First-principles data

Calculations on a (110) slab of GeS$_2$Se in P2$_1$2$_1$2$_1$ with DFT-r2SCAN yield an E$_{vac}$ − E$_{VBM}$ of 5.84 eV.

With DFT-r2SCAN, we obtain for the (101) surface of T′-neodymium cuprate (CuO termination above O, from the bulk band edges) (remark: 4f levels left out) an E$_{vac}$ − E$_{VBM}$ of 5.78 eV.

With DFT-r2SCAN, we obtain for the (331) surface of TaRhSn in F-43m (ending in Sn over Rh, from the bulk band edges) an E$_{vac}$ − E$_{VBM}$ of 4.88 eV.

Calculations on a (110) slab of pyrochlore Mn$_2$O$_7$Sc$_2$ with DFT-r2SCAN yield an E$_{vac}$ − E$_{VBM}$ of 6.18 eV.

With DFT-r2SCAN, we obtain for a (001) slab of B$_{24}$CMg$_2$ in P$\bar{4}$n2 (terminated by a half-occupied layer of B, with Mg beneath, from the bulk band edges) an E$_{vac}$ − E$_{VBM}$ of 5.09 eV.

With DFT-r2SCAN, we obtain for the (010) surface of LiH2PO3 in Pna21 (ending in H over H (out of Li2H2), PO, O, O, H, Li2H (out of Li2H2) and O, from the bulk band edges) an E$_{vac}$ − E$_{VBM}$ of 6.85 eV.

Calculations on a (100) slab of Ag$_2$S$_3$Si in Cmc2$_1$ (11.4 Å film) with HLE17 yield an E$_{vac}$ − E$_{VBM}$ of 7.28 eV.

Calculations on a (010) slab of F$_3$InMn in P$\bar{1}$ (F-terminated, with In beneath, from the bulk band edges) with DFT-HSE06 yield an E$_{vac}$ − E$_{VBM}$ of 4.67 eV.

Calculations on a (101) slab of BaFMnP in P4/nmm (P-terminated, with MnF beneath, from the bulk band edges) with DFT-HSE06 yield an E$_{vac}$ − E$_{VBM}$ of 4.60 eV.

Calculations on a (010) slab of O$_7$P$_2$Ru in P$\bar{1}$ (PO-terminated, with O and O beneath, from the bulk band edges) with DFT-HSE06 yield an E$_{vac}$ − E$_{VBM}$ of 8.58 eV.

Calculations on a (001) film of SnSr$_2$ (about 10 Å thick, with Eu for the outermost Sr) with DFT-r2SCAN yield an E$_{vac}$ − E$_{VBM}$ of 2.68 eV.

Calculations on a (10$\bar{1}$0) slab of wurtzite TeZn (TeZn-terminated, with TeZn beneath, from the bulk band edges) with DFT-HSE06 yield an E$_{vac}$ − E$_{VBM}$ of 5.61 eV. As measured, TeZn (phase not stated) has a surface ionisation energy of 5.76 eV (photothreshold).

With DFT-r2SCAN, we obtain for a (0001) slab of S$_2$Ti in P$\bar{3}$m1 an E$_{vac}$ − E$_{VBM}$ of 6.11 eV.

Calculations on a (103) slab of Be$_3$O$_4$Zn in I$\bar{4}$2m (terminated by a half-occupied layer of O, with Zn beneath, from the bulk band edges) with DFT-HSE06 yield an E$_{vac}$ − E$_{VBM}$ of 7.57 eV.

With DFT-HSE06, we obtain for the (11-20) surface of Mg3N2 in R-3c (10.8 Å film) an E$_{vac}$ − E$_{VBM}$ of 3.29 eV.

With DFT-HSE06, we obtain for a (101) slab of chalcopyrite AlCuS$_2$ (S-terminated, with Al, S and Al beneath, from the bulk band edges) an E$_{vac}$ − E$_{VBM}$ of 6.39 eV.

Calculations on a (10$\bar{1}$0) slab of O$_2$Sn$_3$Sr$_9$ in P$\bar{3}$m1 (terminated by a half-occupied layer of Sr, with SrSnO, 2 Sr and SrSn beneath, from the bulk band edges) with DFT-HSE06 yield an E$_{vac}$ − E$_{VBM}$ of 2.34 eV.

Calculations on the (10-110) surface of TlPrTe2 in R-3m (ending in Te over TlPr, from the bulk band edges) with r2SCAN+rVV10 (remark: 4f levels left out) yield an E$_{vac}$ − E$_{VBM}$ of 4.31 eV.

Calculations on the (001) surface of Tl2CuVTe4 in Fddd with r2SCAN+rVV10 yield an E$_{vac}$ − E$_{VBM}$ of 5.03 eV.

Calculations on a (011) slab of K$_2$Na(CO$_3$)(HCO$_3$)·2H$_2$O in Pnma (OH-terminated, with H beneath, from the bulk band edges) with DFT-HSE06 yield an E$_{vac}$ − E$_{VBM}$ of 5.90 eV.

Calculations on the (001) surface of BaLaBi2S6 in P21/c (ending in Bi (out of BiS) over S, S (out of BiS), Ba, S, LaS, S, Bi, S, S, Bi, S, LaS, S, Ba and BiS, from the bulk band edges) with DFT-HSE06 yield an E$_{vac}$ − E$_{VBM}$ of 4.10 eV.

Calculations on the (100) surface of KMnO4 in Pnma (ending in KO over O, from the bulk band edges) with DFT-r2SCAN yield an E$_{vac}$ − E$_{VBM}$ of 7.09 eV.

With r2SCAN+D3(BJ), we obtain for a sheet of ordered In$_{0.75}$Ga$_{0.25}$Te$_{0.125}$Se$_{0.875}$ in Cm (2 layers) (remark: doubtful) an E$_{vac}$ − E$_{VBM}$ of 5.61 eV.

Calculations on a (131) slab of PbS in Cmcm (Pb-terminated, with S beneath, from the bulk band edges) with r2SCAN+rVV10 yield an E$_{vac}$ − E$_{VBM}$ of 4.95 eV. In the lab, PbS (Fm-3m) shows a surface ionisation energy of 5 eV (photoemission threshold).